Simulation summary

According to r2SCAN + SOC, CuAu-ordered GaAlAs2 (P-4m2) has a thermoelectric power of the undoped crystal at 900 K with density-of-states scattering of -695 μV K⁻¹.
According to r2SCAN + SOC, Ba5SrTe6 (C2/m) has a thermoelectric power of the undoped crystal at 900 K with density-of-states scattering of -361 μV K⁻¹.
At the r2SCAN + SOC level, Cu2HgSnSe2S2 (C2) (remark: The undoped crystal's own electrons and holes change the coefficient by 10 μV/K or more up to 10¹⁹ per cm³ at 300 K, up to 10²⁰ at 600 K and up to 10²⁰ at 900 K, and the second set's often at heavier doping and lower temperature too. Those values, of which some even have their sign reversed, hang on the gap, and on giving electrons and holes the same relaxation time. r2SCAN can close a real gap. HSE06 gives these bands a gap of 0.49 eV) shows a thermoelectric power of the undoped crystal at 300 K with density-of-states scattering of -52 μV K⁻¹, a thermoelectric power of the undoped crystal at 600 K with density-of-states scattering of -39 μV K⁻¹ and a thermoelectric power of the undoped crystal at 900 K with density-of-states scattering of -30 μV K⁻¹.
At the r2SCAN + SOC level, Cu2ZrS3 (C2/m) (remark: The undoped crystal's own electrons and holes change the coefficient by 10 μV/K or more up to 10¹⁸ per cm³ at 600 K and up to 10¹⁹ at 900 K, and the second set's often at heavier doping and lower temperature too. Those values, of which some even have their sign reversed, hang on the gap, and on giving electrons and holes the same relaxation time. r2SCAN usually makes a gap too narrow) shows a thermoelectric power of the undoped crystal at 600 K with density-of-states scattering of -557 μV K⁻¹ and a thermoelectric power of the undoped crystal at 900 K with density-of-states scattering of -391 μV K⁻¹.
According to r2SCAN + SOC, B2 RhAl (Pm-3m) (remark: The undoped crystal's own electrons and holes change the coefficient by 10 μV/K or more up to 10²¹ per cm³ at 300 K, up to 10²¹ at 600 K and up to 10²¹ at 900 K, and the second set's often at heavier doping and lower temperature too. Those values, of which some even have their sign reversed, hang on the overlap, and on giving electrons and holes the same relaxation time. HSE06 gives these bands no gap) has a thermoelectric power of the undoped crystal at 300 K with density-of-states scattering of 10 μV K⁻¹, a thermoelectric power of the undoped crystal at 600 K with density-of-states scattering of 21 μV K⁻¹ and a thermoelectric power of the undoped crystal at 900 K with density-of-states scattering of 29 μV K⁻¹.
At the HSE06 + SOC level, Bi2MgTe4 (R-3m) shows a thermoelectric power of the undoped crystal at 300 K with density-of-states scattering of -409 μV K⁻¹, a thermoelectric power of the undoped crystal at 600 K with density-of-states scattering of -230 μV K⁻¹ and a thermoelectric power of the undoped crystal at 900 K with density-of-states scattering of -166 μV K⁻¹.
At the HSE06 + SOC level, Cu2CdSiTe2Se2 (Fmm2) shows a thermoelectric power of the undoped crystal at 600 K with density-of-states scattering of -784 μV K⁻¹ and a thermoelectric power of the undoped crystal at 900 K with density-of-states scattering of -572 μV K⁻¹.
According to HSE06 + SOC, Y3GaC (Pm-3m) has a thermoelectric power of the undoped crystal at 300 K with density-of-states scattering of 22 μV K⁻¹, a thermoelectric power of the undoped crystal at 600 K with density-of-states scattering of 18 μV K⁻¹ and a thermoelectric power of the undoped crystal at 900 K with density-of-states scattering of 5 μV K⁻¹.